alpha-P3N5 in C2/c, holes by HSE06 + spin-orbit coupling → S at carrier concentration 1e+18 cm⁻³ and T = 300 K 495 μV K⁻¹, S at carrier concentration 1e+19 cm⁻³ and T = 300 K 300 μV K⁻¹, S at carrier concentration 1e+20 cm⁻³ and T = 300 K 126 μV K⁻¹
BaZn₂O₃ in Immm, p-type carriers by HSE06 + spin-orbit coupling → S at carrier concentration 1e+18 cm⁻³ and T = 300 K 616 μV K⁻¹, S at carrier concentration 1e+19 cm⁻³ and T = 300 K 418 μV K⁻¹, S at carrier concentration 1e+20 cm⁻³ and T = 300 K 226 μV K⁻¹, S at carrier concentration 1e+21 cm⁻³ and T = 300 K 64 μV K⁻¹
PdSb2 in Pa-3, holes by HSE06 + spin-orbit coupling → S at carrier concentration 1e+18 cm⁻³ and T = 300 K 21 μV K⁻¹, S at carrier concentration 1e+19 cm⁻³ and T = 300 K 21 μV K⁻¹, S at carrier concentration 1e+20 cm⁻³ and T = 300 K 21 μV K⁻¹, S at carrier concentration 1e+21 cm⁻³ and T = 300 K 18 μV K⁻¹
LiCuO in I4/mmm, p-type carriers by r²SCAN + spin-orbit coupling (remark: The undoped crystal's own electrons and holes change the coefficient by 10 μV/K or more up to 10¹⁸ per cm³ at 900 K, and the second set's often at heavier doping and lower temperature too. Those values hang on the gap, and on giving electrons and holes the same relaxation time. r2SCAN usually makes a gap too narrow. HSE06 gives these bands a gap of 2.29 eV) → S at carrier concentration 1e+18 cm⁻³ and T = 300 K 629 μV K⁻¹, S at carrier concentration 1e+19 cm⁻³ and T = 300 K 431 μV K⁻¹, S at carrier concentration 1e+20 cm⁻³ and T = 300 K 239 μV K⁻¹, S at carrier concentration 1e+21 cm⁻³ and T = 300 K 86 μV K⁻¹